Cd2Zn2STe3 [Pm, No. 6] by DFT-PBEsol (remark: doubtful: two programs disagree under PBEsol) => cell volume V 228.3 Å³, number of atoms in the cell 8